{"formula": "IrSc3C4", "sg": "No. 71", "xc": "DFT-r2SCAN", "transparency bandwidth above the lowest plasmon energy [eV]": 0.00, "width of the spectral range with hyperbolic behavior [eV]": 0.49, "chroma C*": 3, "L*": 70, "CIE a*": -3, "CIELAB yellow-blue coordinate b*": -2}
{"formula": "IrLi2F", "sg": "No. 194", "xc": "DFT-r2SCAN", "transparency bandwidth above the lowest plasmon energy [eV]": 0.00, "width of the spectral range with hyperbolic behavior [eV]": 1.24, "chroma C*": 9, "L*": 71, "CIE a*": -6, "CIELAB yellow-blue coordinate b*": -7}
{"formula": "K3Au2C6", "sg": "P-3m1", "xc": "r2SCAN+rVV10", "transparency bandwidth above the lowest plasmon energy [eV]": 1.00, "width of the spectral range with hyperbolic behavior [eV]": 0.33, "chroma C*": 23, "L*": 39, "CIE a*": -3, "CIELAB yellow-blue coordinate b*": -22}
{"formula": "BiLu2O2", "sg": "No. 139", "xc": "r2SCAN+rVV10", "transparency bandwidth above the lowest plasmon energy [eV]": 0.52, "width of the spectral range with hyperbolic behavior [eV]": 1.99, "chroma C*": 49, "L*": 71, "CIE a*": 20, "CIELAB yellow-blue coordinate b*": 45}
{"formula": "Pt3BaK2P3", "sg": "No. 187", "xc": "DFT-r2SCAN", "transparency bandwidth above the lowest plasmon energy [eV]": 0.00, "width of the spectral range with hyperbolic behavior [eV]": 0.84, "chroma C*": 19, "L*": 81, "CIE a*": -8, "CIELAB yellow-blue coordinate b*": 17}
{"formula": "Sn6Cu8Li15", "sg": "No. 166", "xc": "DFT-r2SCAN", "transparency bandwidth above the lowest plasmon energy [eV]": 0.00, "width of the spectral range with hyperbolic behavior [eV]": 0.27, "chroma C*": 25, "L*": 75, "CIE a*": -6, "CIELAB yellow-blue coordinate b*": 24}
{"formula": "WMoO4", "sg": "P21", "xc": "DFT-r2SCAN", "transparency bandwidth above the lowest plasmon energy [eV]": 0.00, "width of the spectral range with hyperbolic behavior [eV]": 0.00, "chroma C*": 30, "L*": 60, "CIE a*": 17, "CIELAB yellow-blue coordinate b*": 25}
{"formula": "SrLiPo3", "sg": "No. 20", "xc": "r2SCAN+rVV10", "transparency bandwidth above the lowest plasmon energy [eV]": 0.00, "width of the spectral range with hyperbolic behavior [eV]": 1.77, "chroma C*": 19, "L*": 86, "CIE a*": -8, "CIELAB yellow-blue coordinate b*": 18}
{"formula": "ZnBiF6", "sg": "No. 148", "xc": "r2SCAN+rVV10", "transparency bandwidth above the lowest plasmon energy [eV]": 0.62, "width of the spectral range with hyperbolic behavior [eV]": 0.15, "chroma C*": 35, "L*": 47, "CIE a*": 13, "CIELAB yellow-blue coordinate b*": 33}
{"formula": "AlCu3Li4P4", "sg": "No. 215", "xc": "DFT-r2SCAN", "transparency bandwidth above the lowest plasmon energy [eV]": 0.78, "width of the spectral range with hyperbolic behavior [eV]": 0.00, "chroma C*": 23, "L*": 36, "CIE a*": -6, "CIELAB yellow-blue coordinate b*": -23}
{"formula": "GaCu2Ba", "sg": "No. 166", "xc": "DFT-r2SCAN", "transparency bandwidth above the lowest plasmon energy [eV]": 0.00, "width of the spectral range with hyperbolic behavior [eV]": 0.00, "chroma C*": 17, "L*": 81, "CIE a*": -2, "CIELAB yellow-blue coordinate b*": 17}
{"formula": "BiSr", "sg": "No. 194", "xc": "DFT-r2SCAN", "transparency bandwidth above the lowest plasmon energy [eV]": 0.00, "width of the spectral range with hyperbolic behavior [eV]": 1.50, "chroma C*": 6, "L*": 68, "CIE a*": -2, "CIELAB yellow-blue coordinate b*": -6}
{"formula": "BiCaI", "sg": "No. 129", "xc": "DFT-r2SCAN", "transparency bandwidth above the lowest plasmon energy [eV]": 0.00, "width of the spectral range with hyperbolic behavior [eV]": 2.01, "chroma C*": 31, "L*": 73, "CIE a*": 14, "CIELAB yellow-blue coordinate b*": 28}
{"formula": "Sn2Al3Zn3Li12", "sg": "No. 160", "xc": "DFT-r2SCAN", "transparency bandwidth above the lowest plasmon energy [eV]": 0.00, "width of the spectral range with hyperbolic behavior [eV]": 0.00, "chroma C*": 36, "L*": 56, "CIE a*": 25, "CIELAB yellow-blue coordinate b*": -25}
{"formula": "ScCsBr3", "sg": "No. 194", "xc": "r2SCAN+rVV10", "transparency bandwidth above the lowest plasmon energy [eV]": 3.50, "width of the spectral range with hyperbolic behavior [eV]": 1.09, "chroma C*": 4, "L*": 31, "CIE a*": 0.00, "CIELAB yellow-blue coordinate b*": -4}
{"formula": "SnNa4Sb3", "sg": "No. 25", "xc": "r2SCAN+rVV10", "transparency bandwidth above the lowest plasmon energy [eV]": 1.59, "width of the spectral range with hyperbolic behavior [eV]": 1.26, "chroma C*": 2, "L*": 80, "CIE a*": -2, "CIELAB yellow-blue coordinate b*": 1}
{"formula": "Ba2As", "sg": "R-3m", "xc": "r2SCAN+rVV10", "transparency bandwidth above the lowest plasmon energy [eV]": 0.15, "width of the spectral range with hyperbolic behavior [eV]": 0.39, "chroma C*": 4, "L*": 58, "CIE a*": -4, "CIELAB yellow-blue coordinate b*": 1}
{"formula": "Hg2Ca3", "sg": "No. 127", "xc": "DFT-r2SCAN", "transparency bandwidth above the lowest plasmon energy [eV]": 0.00, "width of the spectral range with hyperbolic behavior [eV]": 0.00, "chroma C*": 1, "L*": 89, "CIE a*": 1, "CIELAB yellow-blue coordinate b*": 1}
{"formula": "InPd3Mg3Sb2", "sg": "No. 156", "xc": "DFT-r2SCAN", "transparency bandwidth above the lowest plasmon energy [eV]": 0.00, "width of the spectral range with hyperbolic behavior [eV]": 0.00, "chroma C*": 48, "L*": 81, "CIE a*": 6, "CIELAB yellow-blue coordinate b*": 48}
{"formula": "Zr5Na2Se8", "sg": "No. 12", "xc": "DFT-r2SCAN", "transparency bandwidth above the lowest plasmon energy [eV]": 0.00, "width of the spectral range with hyperbolic behavior [eV]": 0.00, "chroma C*": 12, "L*": 48, "CIE a*": 2, "CIELAB yellow-blue coordinate b*": -12}
{"formula": "B2 BeCu", "xc": "DFT-r2SCAN", "transparency bandwidth above the lowest plasmon energy [eV]": 0.00, "width of the spectral range with hyperbolic behavior [eV]": 0.00, "chroma C*": 10, "L*": 98, "CIE a*": -4, "CIELAB yellow-blue coordinate b*": 9}
{"formula": "ordered Na0.5Li2.5Sn", "sg": "No. 123", "xc": "DFT-r2SCAN", "transparency bandwidth above the lowest plasmon energy [eV]": 0.50, "width of the spectral range with hyperbolic behavior [eV]": 0.00, "chroma C*": 52, "L*": 42, "CIE a*": 38, "CIELAB yellow-blue coordinate b*": -37}
{"formula": "TlCsC4", "sg": "No. 71", "xc": "r2SCAN+rVV10", "transparency bandwidth above the lowest plasmon energy [eV]": 0.00, "width of the spectral range with hyperbolic behavior [eV]": 1.25, "chroma C*": 21, "L*": 81, "CIE a*": -2, "CIELAB yellow-blue coordinate b*": 21}
{"formula": "KRa3F6", "sg": "R-3m", "xc": "DFT-r2SCAN", "transparency bandwidth above the lowest plasmon energy [eV]": 8.62, "width of the spectral range with hyperbolic behavior [eV]": 1.07, "chroma C*": 38, "L*": 47, "CIE a*": -22, "CIELAB yellow-blue coordinate b*": 31}